First-principles data

We ran r2SCAN on Ba1 Ga3 La1 O7 [Cmm2, no. 35] and found that its electron density of states mass is 0.40 m_e, its effective density of conduction states at 300 K is 6.3e+18 per cm³, its distance to the next conduction band is 1.34 eV, its hole mass is 8.7 m_e, its hole density of states mass is 12 m_e and its effective density of valence states at 300 K is 1e+21 per cm³. We ran r2SCAN+U on F1 O3 V2 [Amm2, no. 38] and found that its electron density of states mass is 5.3 m_e, its effective density of conduction states at 300 K is 3e+20 per cm³, its distance to the next conduction band of its spin is 0.03 eV, its distance to the conduction bottom of the other spin is 1.20 eV, its hole mass is 2.8 m_e and its hole density of states mass is 1.7 m_e. We ran r2SCAN on Gd1 Hf2 La1 O7 [Imma, no. 74] and found that its electron density of states mass is 11 m_e, its effective density of conduction states at 300 K is 9.3e+20 per cm³, its distance to the next conduction band of its spin is 0.00 eV, its hole mass is 1.6 m_e, its hole density of states mass is 2.7 m_e and its effective density of valence states at 300 K is 1.1e+20 per cm³. We ran r2SCAN+U on Mg3 Ni5 O8 [R3̄m, no. 166] and found that its electron density of states mass is 2.8 m_e, its effective density of conduction states at 300 K is 1.2e+20 per cm³, its distance to the next conduction band of its spin is 0.17 eV, its distance to the conduction bottom of the other spin is 0.02 eV, its hole mass is 1.9 m_e and its hole density of states mass is 1.4 m_e. When C₁₃H₉BrN₄ [Cc, no. 9] is calculated with r2SCAN+rVV10, the electron density of states mass is 7.2 m_e, the effective density of conduction states at 300 K is 4.8e+20 per cm³, the distance to the next conduction band is 0.00 eV, the hole mass is 2.5 m_e, the hole density of states mass is 8.1 m_e and the effective density of valence states at 300 K is 5.7e+20 per cm³. We ran r2SCAN+rVV10 on AsN4S4F5 [P21/m] and found that its electron density of states mass is 2.5 m_e, its effective density of conduction states at 300 K is 9.7e+19 per cm³, its distance to the next conduction band is 0.07 eV, its hole mass is 3.1 m_e, its hole density of states mass is 3.9 m_e and its effective density of valence states at 300 K is 1.9e+20 per cm³. We ran r2SCAN on K5BiO5 [C2/c] and found that its electron density of states mass is 0.60 m_e, its effective density of conduction states at 300 K is 1.2e+19 per cm³, its distance to the next conduction band is 0.73 eV, its hole mass is 23 m_e, its hole density of states mass is 20 m_e and its effective density of valence states at 300 K is 2.3e+21 per cm³. We ran r2SCAN+U on AgNiCl2F3 [C2/c] and found that its electron density of states mass is 4.8 m_e, its effective density of conduction states at 300 K is 2.6e+20 per cm³, its distance to the next conduction band of its spin is 0.00 eV, its hole mass is 2.2 m_e, its hole density of states mass is 2.8 m_e and its effective density of valence states at 300 K is 1.2e+20 per cm³. We ran r2SCAN+rVV10 on Cs4 Np3 S8 Y1 [R3̄m, no. 166] and found that its electron density of states mass is 0.54 m_e, its effective density of conduction states at 300 K is 1e+19 per cm³, its distance to the next conduction band of its spin is 0.00 eV, its distance to the conduction bottom of the other spin is 0.30 eV, its hole mass is 1.4 m_e and its hole density of states mass is 1.9 m_e. We ran r2SCAN+U on Mg1 Mn1 O8 P2 Sr1 [P1̄, no. 2] and found that its electron density of states mass is 0.49 m_e, its effective density of conduction states at 300 K is 8.6e+18 per cm³, its distance to the next conduction band of its spin is 0.70 eV, its hole density of states mass is 17 m_e, its effective density of valence states at 300 K is 1.7e+21 per cm³ and its distance to the next valence band of its spin is 0.05 eV. We ran r2SCAN+rVV10 on Na2Pb3S4 [C2/m] and found that its electron density of states mass is 1.0 m_e, its effective density of conduction states at 300 K is 2.6e+19 per cm³, its distance to the next conduction band is 0.71 eV, its hole mass is 0.92 m_e, its hole density of states mass is 2.2 m_e and its effective density of valence states at 300 K is 8e+19 per cm³. We ran r2SCAN+rVV10 on ZnF2·4H2O [Pca21] and found that its electron density of states mass is 0.50 m_e, its effective density of conduction states at 300 K is 8.9e+18 per cm³, its distance to the next conduction band is 0.92 eV, its hole mass is 7.1 m_e, its hole density of states mass is 11 m_e and its effective density of valence states at 300 K is 8.7e+20 per cm³. We ran r2SCAN+rVV10 on In1 Te3 Y1 Zn1 [Cmcm, no. 63] and found that its electron density of states mass is 1.2 m_e, its effective density of conduction states at 300 K is 3.5e+19 per cm³, its distance to the next conduction band is 0.20 eV, its hole mass is 0.45 m_e, its hole density of states mass is 0.77 m_e and its effective density of valence states at 300 K is 1.7e+19 per cm³. When Al2 Be1 S4 [I4̄2m, no. 121] is calculated with r2SCAN, the electron density of states mass is 0.42 m_e, the effective density of conduction states at 300 K is 6.9e+18 per cm³, the distance to the next conduction band is 0.68 eV, the hole mass is 2.3 m_e, the hole density of states mass is 9.3 m_e and the effective density of valence states at 300 K is 7.1e+20 per cm³. We ran r2SCAN+rVV10 on Br9 C2 Er5 [P2₁/c, no. 14] and found that its electron density of states mass is 6.9 m_e, its effective density of conduction states at 300 K is 4.5e+20 per cm³, its distance to the next conduction band is 0.00 eV, its hole mass is 14 m_e, its hole density of states mass is 8.5 m_e and its effective density of valence states at 300 K is 6.2e+20 per cm³. We ran r2SCAN on Fe2 La2 O5 S2 [C2/m, no. 12] and found that its electron density of states mass is 1.2 m_e, its effective density of conduction states at 300 K is 3.4e+19 per cm³, its distance to the next conduction band of its spin is 0.16 eV, its hole mass is 2.4 m_e, its hole density of states mass is 5.0 m_e and its effective density of valence states at 300 K is 2.8e+20 per cm³.